{"compound": "rock-salt BaS", "space_group": "Fm-3m", "method": "DFT-PBEsol", "n_e − n_o": 0.000}
{"compound": "HfO2", "space_group": "P42/nmc", "method": "DFT-PBE", "remark": "doubtful", "n_e − n_o": -0.119}
{"compound": "CsRb2Cl3", "space_group": "P-3m1, trigonal", "method": "DFT-PBEsol", "n_e − n_o": 0.001}